Within r²SCAN+U, FeTiSbO6 (P42nm, #102) is found to have a vibrational entropy (50 K) of 4.5 J/(mol K), a vibrational entropy (100 K) of 27.0 J/(mol K), a vibrational entropy (200 K) of 88.2 J/(mol K), a vibrational entropy (298 K) of 146.7 J/(mol K), a vibrational entropy (600 K) of 278.1 J/(mol K) and a vibrational entropy (1000 K) of 387.0 J/(mol K).
Within r²SCAN+U, Cr2SiO4 (Fddd, #70) is found to have a vibrational entropy (50 K) of 5.6 J/(mol K), a vibrational entropy (100 K) of 25.9 J/(mol K), a vibrational entropy (200 K) of 74.9 J/(mol K), a vibrational entropy (298 K) of 118.3 J/(mol K), a vibrational entropy (600 K) of 217.0 J/(mol K) and a vibrational entropy (1000 K) of 300.3 J/(mol K).
Within r2SCAN, K3Ho(PO4)2 (P21/m, #11) is found to have a vibrational entropy (50 K) of 24 J/(mol K), a vibrational entropy (100 K) of 88 J/(mol K), a vibrational entropy (200 K) of 207 J/(mol K), a vibrational entropy (298 K) of 300 J/(mol K), a vibrational entropy (600 K) of 497 J/(mol K) and a vibrational entropy (1000 K) of 664 J/(mol K).
CaCl2·2H2O (Pbcn, #60) was studied in r²SCAN+rVV10, where its vibrational entropy (50 K) equals 22.5 J/(mol K), its vibrational entropy (100 K) equals 64.8 J/(mol K), its vibrational entropy (200 K) equals 137.7 J/(mol K), its vibrational entropy (298 K) equals 192.6 J/(mol K), its vibrational entropy (600 K) equals 305.1 J/(mol K) and its vibrational entropy (1000 K) equals 396.9 J/(mol K).
Within r²SCAN+U, Rb2Co(H2P2O7)2·2H2O (P-1, #2) is found to have a vibrational entropy (50 K) of 65 J/(mol K), a vibrational entropy (100 K) of 170 J/(mol K), a vibrational entropy (200 K) of 353 J/(mol K), a vibrational entropy (298 K) of 505 J/(mol K), a vibrational entropy (600 K) of 862 J/(mol K) and a vibrational entropy (1000 K) of 1184 J/(mol K).
Within r2SCAN, Ag2CuP2O7 (C2/c, #15) is found to have a vibrational entropy (50 K) of 42 J/(mol K), a vibrational entropy (100 K) of 101 J/(mol K), a vibrational entropy (200 K) of 198 J/(mol K), a vibrational entropy (298 K) of 274 J/(mol K), a vibrational entropy (600 K) of 440 J/(mol K) and a vibrational entropy (1000 K) of 582 J/(mol K).
Within r²SCAN+rVV10, Sb4Te3 (R-3m, #166) is found to have a vibrational entropy (50 K) of 65.8 J/(mol K), a vibrational entropy (100 K) of 154.0 J/(mol K), a vibrational entropy (200 K) of 265.3 J/(mol K), a vibrational entropy (298 K) of 332.5 J/(mol K), a vibrational entropy (600 K) of 453.6 J/(mol K) and a vibrational entropy (1000 K) of 542.5 J/(mol K).
YAgSe2 (P-421m, #113) was studied in r2SCAN, where its vibrational entropy (50 K) equals 28.0 J/(mol K), its vibrational entropy (100 K) equals 70.8 J/(mol K), its vibrational entropy (200 K) equals 130.8 J/(mol K), its vibrational entropy (298 K) equals 168.4 J/(mol K), its vibrational entropy (600 K) equals 237.2 J/(mol K) and its vibrational entropy (1000 K) equals 288.0 J/(mol K).
Within r2SCAN, Sr3DyRhO6 (R-3c) is found to have a vibrational entropy (50 K) of 16 J/(mol K), a vibrational entropy (100 K) of 67 J/(mol K), a vibrational entropy (200 K) of 170 J/(mol K), a vibrational entropy (298 K) of 255 J/(mol K), a vibrational entropy (600 K) of 428 J/(mol K) and a vibrational entropy (1000 K) of 564 J/(mol K).
ZnGeF4 (C2/c, #15) was studied in r²SCAN+rVV10, where its vibrational entropy (50 K) equals 18.0 J/(mol K), its vibrational entropy (100 K) equals 54.0 J/(mol K), its vibrational entropy (200 K) equals 121.2 J/(mol K), its vibrational entropy (298 K) equals 171.0 J/(mol K), its vibrational entropy (600 K) equals 268.8 J/(mol K) and its vibrational entropy (1000 K) equals 343.8 J/(mol K).
Within r2SCAN, AgTiF5 (C2/c) is found to have a vibrational entropy (50 K) of 36.4 J/(mol K), a vibrational entropy (100 K) of 83.3 J/(mol K), a vibrational entropy (200 K) of 158.2 J/(mol K), a vibrational entropy (298 K) of 213.5 J/(mol K), a vibrational entropy (600 K) of 324.8 J/(mol K) and a vibrational entropy (1000 K) of 410.9 J/(mol K).
Ca4Bi6O13 (Amm2, #38) was studied in r2SCAN, where its vibrational entropy (50 K) equals 71 J/(mol K), its vibrational entropy (100 K) equals 196 J/(mol K), its vibrational entropy (200 K) equals 430 J/(mol K), its vibrational entropy (298 K) equals 612 J/(mol K), its vibrational entropy (600 K) equals 978 J/(mol K) and its vibrational entropy (1000 K) equals 1263 J/(mol K). Experimentally, it has a standard entropy of 574.1 J/(mol K) (298.15 K, low-temperature heat capacity).
Within r²SCAN+rVV10, BaCa2Bi2 (P-3m1, #164) is found to have a vibrational entropy (50 K) of 46.5 J/(mol K), a vibrational entropy (100 K) of 105.5 J/(mol K), a vibrational entropy (200 K) of 182.5 J/(mol K), a vibrational entropy (298 K) of 230.5 J/(mol K), a vibrational entropy (600 K) of 316.5 J/(mol K) and a vibrational entropy (1000 K) of 379.5 J/(mol K).
Within r2SCAN, Ca3Si2As4 (C2/c) is found to have a vibrational entropy (50 K) of 25.2 J/(mol K), a vibrational entropy (100 K) of 90.0 J/(mol K), a vibrational entropy (200 K) of 202.5 J/(mol K), a vibrational entropy (298 K) of 280.8 J/(mol K), a vibrational entropy (600 K) of 431.1 J/(mol K) and a vibrational entropy (1000 K) of 543.6 J/(mol K).
Within r2SCAN, Ti(CO3)2 (P21/c) is found to have a vibrational entropy (100 K) of 39.6 J/(mol K), a vibrational entropy (200 K) of 94.5 J/(mol K), a vibrational entropy (298 K) of 141.3 J/(mol K), a vibrational entropy (600 K) of 251.1 J/(mol K) and a vibrational entropy (1000 K) of 351.0 J/(mol K).
CsP7 (Pbcm, #57) was studied in r²SCAN+rVV10, where its vibrational entropy (50 K) equals 40.8 J/(mol K), its vibrational entropy (100 K) equals 89.6 J/(mol K), its vibrational entropy (200 K) equals 172.0 J/(mol K), its vibrational entropy (298 K) equals 235.2 J/(mol K), its vibrational entropy (600 K) equals 363.2 J/(mol K) and its vibrational entropy (1000 K) equals 462.4 J/(mol K).
alpha-V2O5 (Pmmn, #59) was studied in r²SCAN+rVV10, where its vibrational entropy (50 K) equals 7.7 J/(mol K), its vibrational entropy (100 K) equals 30.1 J/(mol K), its vibrational entropy (200 K) equals 80.5 J/(mol K), its vibrational entropy (298 K) equals 124.6 J/(mol K), its vibrational entropy (600 K) equals 224.0 J/(mol K) and its vibrational entropy (1000 K) equals 306.6 J/(mol K). As measured, it has a standard entropy of 131 J/(mol K) (298 K).
InAsF6 (R-3, #148) was studied in r2SCAN, where its vibrational entropy (50 K) equals 56.8 J/(mol K), its vibrational entropy (100 K) equals 108.8 J/(mol K), its vibrational entropy (200 K) equals 184.8 J/(mol K), its vibrational entropy (298 K) equals 244.0 J/(mol K), its vibrational entropy (600 K) equals 366.4 J/(mol K) and its vibrational entropy (1000 K) equals 464.8 J/(mol K).
Nb3AsTe3 (P63/m, #176) was studied in r2SCAN, where its vibrational entropy (50 K) equals 24.5 J/(mol K), its vibrational entropy (100 K) equals 83.3 J/(mol K), its vibrational entropy (200 K) equals 179.2 J/(mol K), its vibrational entropy (298 K) equals 243.6 J/(mol K), its vibrational entropy (600 K) equals 361.9 J/(mol K) and its vibrational entropy (1000 K) equals 450.1 J/(mol K).
Within r²SCAN+rVV10, TaF5 (C2/m) is found to have a vibrational entropy (50 K) of 18.6 J/(mol K), a vibrational entropy (100 K) of 52.8 J/(mol K), a vibrational entropy (200 K) of 112.2 J/(mol K), a vibrational entropy (298 K) of 157.2 J/(mol K), a vibrational entropy (600 K) of 249.0 J/(mol K) and a vibrational entropy (1000 K) of 322.2 J/(mol K). In experiments on it, the standard entropy is 170 J/(mol K) (monoclinic).
Within r2SCAN, CuCd2GaS4 (Cm, #8) is found to have a vibrational entropy (50 K) of 43.2 J/(mol K), a vibrational entropy (100 K) of 104.0 J/(mol K), a vibrational entropy (200 K) of 202.4 J/(mol K), a vibrational entropy (298 K) of 272.8 J/(mol K), a vibrational entropy (600 K) of 406.4 J/(mol K) and a vibrational entropy (1000 K) of 506.4 J/(mol K).
Within r2SCAN, Ca3Al3N5 (P-1) is found to have a vibrational entropy (50 K) of 8 J/(mol K), a vibrational entropy (100 K) of 36 J/(mol K), a vibrational entropy (200 K) of 111 J/(mol K), a vibrational entropy (298 K) of 180 J/(mol K), a vibrational entropy (600 K) of 339 J/(mol K) and a vibrational entropy (1000 K) of 471 J/(mol K).
B8O (Cm, #8) was studied in r2SCAN, where its vibrational entropy (50 K) equals 0.0 J/(mol K), its vibrational entropy (100 K) equals 2.7 J/(mol K), its vibrational entropy (200 K) equals 18.9 J/(mol K), its vibrational entropy (298 K) equals 46.8 J/(mol K), its vibrational entropy (600 K) equals 141.3 J/(mol K) and its vibrational entropy (1000 K) equals 237.6 J/(mol K).
BaCaMgSbP (Cmc21) was studied in r²SCAN+rVV10, where its vibrational entropy (50 K) equals 22.5 J/(mol K), its vibrational entropy (100 K) equals 65.0 J/(mol K), its vibrational entropy (200 K) equals 133.0 J/(mol K), its vibrational entropy (298 K) equals 178.5 J/(mol K), its vibrational entropy (600 K) equals 263.0 J/(mol K) and its vibrational entropy (1000 K) equals 326.0 J/(mol K).
Within r²SCAN+rVV10, MgCdSe2 (R3m, #160) is found to have a vibrational entropy (50 K) of 25.2 J/(mol K), a vibrational entropy (100 K) of 60.4 J/(mol K), a vibrational entropy (200 K) of 114.0 J/(mol K), a vibrational entropy (298 K) of 150.4 J/(mol K), a vibrational entropy (600 K) of 218.0 J/(mol K) and a vibrational entropy (1000 K) of 268.4 J/(mol K).
CsMgI3 (P63/mmc, #194) was studied in r²SCAN+rVV10, where its vibrational entropy (50 K) equals 70.0 J/(mol K), its vibrational entropy (100 K) equals 135.0 J/(mol K), its vibrational entropy (200 K) equals 213.5 J/(mol K), its vibrational entropy (298 K) equals 262.0 J/(mol K), its vibrational entropy (600 K) equals 348.0 J/(mol K) and its vibrational entropy (1000 K) equals 411.5 J/(mol K).
Within r²SCAN+U, In2Nb6VCl18 (R-3, #148) is found to have a vibrational entropy (50 K) of 132 J/(mol K), a vibrational entropy (100 K) of 324 J/(mol K), a vibrational entropy (200 K) of 662 J/(mol K), a vibrational entropy (298 K) of 899 J/(mol K), a vibrational entropy (600 K) of 1350 J/(mol K) and a vibrational entropy (1000 K) of 1688 J/(mol K).
Within r²SCAN+U, MgNiSiO4 (Pnma) is found to have a vibrational entropy (50 K) of 2.8 J/(mol K), a vibrational entropy (100 K) of 16.8 J/(mol K), a vibrational entropy (200 K) of 59.5 J/(mol K), a vibrational entropy (298 K) of 100.8 J/(mol K), a vibrational entropy (600 K) of 198.1 J/(mol K) and a vibrational entropy (1000 K) of 281.4 J/(mol K).
V3B4 (Immm, #71) was studied in r2SCAN, where its vibrational entropy (50 K) equals 0.7 J/(mol K), its vibrational entropy (100 K) equals 7.7 J/(mol K), its vibrational entropy (200 K) equals 39.2 J/(mol K), its vibrational entropy (298 K) equals 75.6 J/(mol K), its vibrational entropy (600 K) equals 169.4 J/(mol K) and its vibrational entropy (1000 K) equals 250.6 J/(mol K).
Within r²SCAN+rVV10, SrCa2Sb2 (P-3m1) is found to have a vibrational entropy (50 K) of 31.0 J/(mol K), a vibrational entropy (100 K) of 83.5 J/(mol K), a vibrational entropy (200 K) of 158.0 J/(mol K), a vibrational entropy (298 K) of 205.0 J/(mol K), a vibrational entropy (600 K) of 290.5 J/(mol K) and a vibrational entropy (1000 K) of 354.0 J/(mol K).
Ca4Hf4O11 (Pm, #6) was studied in r2SCAN, where its vibrational entropy (50 K) equals 28 J/(mol K), its vibrational entropy (100 K) equals 112 J/(mol K), its vibrational entropy (200 K) equals 285 J/(mol K), its vibrational entropy (298 K) equals 428 J/(mol K), its vibrational entropy (600 K) equals 722 J/(mol K) and its vibrational entropy (1000 K) equals 954 J/(mol K).
β-K2Hg3Ge2S8 was studied in r²SCAN+rVV10, where its vibrational entropy (50 K) equals 100 J/(mol K), its vibrational entropy (100 K) equals 228 J/(mol K), its vibrational entropy (200 K) equals 417 J/(mol K), its vibrational entropy (298 K) equals 549 J/(mol K), its vibrational entropy (600 K) equals 798 J/(mol K) and its vibrational entropy (1000 K) equals 986 J/(mol K).